crystal, symmetry, system, method, remark, result
monoclinic Ta₃Mo, P2/m, -, M06-SX, -, computed bandgap energy 0.0 eV
HfZr2Ni4P4, Pm, -, r2SCAN, -, total solar absorptance of an opaque surface 49 %; daylight transmission at 10 nm thickness 23 %; hyperbolic window width 0.00 eV; mean imaginary dielectric constant ε₂ due to interband transitions at wavelengths of 800 to 2500 nm 28
cubic LaN(100)/cubic TiNiSn(100) interface, -, -, r²SCAN+rVV10, -, separation work 1.51 J/m2; shortest distance across the interface 1.86 Å; interfacial dipole energy -1.46 eV
tetragonal Ta₂Mn₂Ir₂GaAl, P4̄m2, -, r2SCAN, -, formation energy relative to the convex hull 55 meV per atom; E_coh per atom 5.90 eV/atom; ρ 14.07 g/cc; formation energy with SOC -0.519 eV/atom
triclinic BaLaMnNbO₆, P1, -, r²SCAN+U, -, "RMS atomic displacement (Ba, a axis, 298 K) 0.079 Å; rms displacement u_rms of Ba along [010] at T = 298 K 0.079 Å; root mean square atomic displacement (Ba, ∥ c, 298 K) 0.080 Å; RMS atomic displacement (La, a axis, 298 K) 0.083 Å; rms displacement u_rms of La along [010] at T = 298 K 0.086 Å; root mean square atomic displacement (La, ∥ c, 298 K) 0.087 Å"
rhombohedral MgSn₂, R32, "Mn substituting for Mg, 1 of 8 replaced", rev-vdW-DF2, doubtful: it includes the strain energy of another functional's geometry, substitutional energy 1.2 eV
MnPtAu6, C2/m, -, r²SCAN + spin-orbit coupling, -, magnetization due to electron spin 0.38 T
rhombohedral SrGeF₆(112̄0) surface, R3̄m, 10.7 Å thin film, optB88-vdW, -, E_vac − E_VBM 9.3 eV
Ti3IrN, Pm-3m, -, vdW-DF-C09, -, computed bandgap energy 0.0 eV
orthorhombic La₁₄YMg, Amm2, -, r2SCAN, -, net magnetic moment μ 0.0 μB/atom
monoclinic Y₄SiAs₂S, P2/m, -, r2SCAN, -, mean imaginary dielectric constant ε₂ due to interband transitions at wavelengths of 800 to 2500 nm 14
tetragonal BiOF(001)/rhombohedral BaSnF₆(101̄0) interface, -, -, r²SCAN+rVV10, -, separation work 0.37 J/m2; shortest distance across the interface 2.50 Å; interfacial dipole energy -0.30 eV
orthorhombic MgB₄, Pnma, -, HSE06, -, optical permittivity ε_opt 9.91; refractive index 3.15; birefringence 0.535; sub-bandgap reflectance 0.268; electronic polarizability 7.93 Å³ per formula unit
monoclinic VSb(SeO₃)₄, P2₁/c, -, r2SCAN, -, net magnetic moment μ 0.1 μB/atom
GaP, -, "B migration by the interstitial mechanism, zinc-blende, charge +1", CCSD(T) embedded in RPA+, -, ΔE_m for three-dimensional migration 0.77 eV
cubic Y₃MgO(111) surface, Pm3̄m, -, r²SCAN+rVV10, -, WF 3.8 eV
ZnRh2Se4, Fd-3m, self-trapped electron, r2SCAN, no self-trapped carrier was found, trapping energy E_trap 0.00 eV
monoclinic Tl₃Ca₂USe₆, C2/m, -, r²SCAN+rVV10, -, "RMS atomic displacement (U, a axis, 298 K) 0.085 Å; rms displacement u_rms of U along [010] at T = 298 K 0.083 Å; root mean square atomic displacement (U, ∥ c, 298 K) 0.096 Å; RMS atomic displacement (Se, a axis, 298 K) 0.107 Å; rms displacement u_rms of Se along [010] at T = 298 K 0.107 Å; root mean square atomic displacement (Se, ∥ c, 298 K) 0.114 Å"
Sr2Pt4P3, I-4m2, -, r2SCAN, -, Sr 4d projected DOS at the Fermi level (states/eV per Sr atom) 0.20; Pt 5d projected DOS at the Fermi level (states/eV per Pt atom) 0.68; P 3p projected DOS at the Fermi level (states/eV per P atom) 0.41
tetragonal TaIrGe, P4̄2m, -, PBEsol, -, electronic density of states near the Fermi level (within about 0.4 eV) 0.252 states/eV per atom; G_Hill 72.78 GPa; E_Hill 194.6 GPa; elastic stiffness coefficient c11 285.7 GPa; elastic stiffness coefficient c12 160.7 GPa; elastic stiffness coefficient c13 154.8 GPa
rhombohedral MoCo₃Si₄, R3, biaxially strained by -1% in the (0001) plane, PBEsol, -, average volume per atom 12 Å^3/atom
a-Al-P-B-O (cation ratio Al:P:B = 49:30:21), -, -, r²SCAN+rVV10, a learned potential made the glass, harmonic specific heat at 100 K 0.270 J/(g K); harmonic specific heat at 150 K 0.426 J/(g K); harmonic specific heat at 200 K 0.562 J/(g K); harmonic specific heat at 250 K 0.676 J/(g K); harmonic specific heat at room temperature 0.772 J/(g K); harmonic specific heat at 400 K 0.916 J/(g K)
Y6SiP2Te3, C2/m, -, r²SCAN+rVV10, -, density of states at the Fermi level with spin-orbit coupling 0.33 per eV per atom
tetragonal ScGe₂NbO₈, I4̄, -, CAM-B3LYP, -, frequency of the lowest Γ-point optical mode (negative values denote imaginary frequencies) 171.5 cm⁻¹
cubic Zn₄SiGeO₈, F4̄3m, -, rigid-ion Morse (force field), -, K_0 188 GPa
hexagonal ordered W₀.₅Mo₀.₅S₂, P6̄m2, "P6̄m2 chemical order, 50% hetero-pairs", r²SCAN+D3(BJ), -, "E − E(P6̄m2 order, 0% unlike pairs) -1.879 meV per atom"
rhombohedral KAl₃(SO₄)₂(OH)₆, R3̄m, -, r2SCAN, -, average QTAIM atomic volume of K 16.9 Å^3; average QTAIM atomic volume of Al 3.2 Å^3; average QTAIM atomic volume of H 1.9 Å^3; average QTAIM atomic volume of S 3.4 Å^3; average QTAIM atomic volume of O 14.2 Å^3
Co25Al4, I-43m, -, r2SCAN, -, d ln M/d ln V 0.69
La2PdIn2, C2/m, -, r2SCAN, -, number of electrons in occupied 5d states per La atom 2.0; occupied La 5d band center relative to the Fermi level -1.87 eV; number of electrons in occupied 4f states per La atom 0.1; occupied La 4f band center relative to the Fermi level -1.46 eV; number of electrons in occupied 4d states per Pd atom 9.2; occupied Pd 4d band center relative to the Fermi level -3.41 eV
rhombohedral Sr₃PtO₆, R3̄, -, r2SCAN, -, elastic shear modulus 29.3 GPa; E 79.7 GPa; negative ratio of transverse to axial strain 0.36; ρ 5.76 g/cc; hydrostatic bulk modulus 94.9 GPa; universal anisotropy 0.52
tetragonal Cd₂GeSiP₄, I4̄, mobile electrons, HSE06 + spin-orbit coupling, -, thermopower at 600 K for a doping level of 1e+18 cm⁻³ -604 μV/K; thermopower at 600 K for a doping level of 1e+19 cm⁻³ -407 μV/K; thermopower at 600 K for a doping level of 1e+20 cm⁻³ -223 μV/K; thermopower at 600 K for a doping level of 1e+21 cm⁻³ -82 μV/K
triclinic C₂₄H₂₂CuN₄O₈, P1̄, -, r²SCAN+rVV10, -, number of electrons in occupied 2p states per N atom 3.6; barycentre of the filled part of the N 2p band referenced to the valence band edge E_v -5.72 eV; number of electrons in occupied 1s states per H atom 0.6; barycentre of the filled part of the H 1s band referenced to the valence band edge E_v -6.31 eV; number of electrons in occupied 3d states per Cu atom 9.3; barycentre of the filled part of the Cu 3d band referenced to the valence band edge E_v -2.26 eV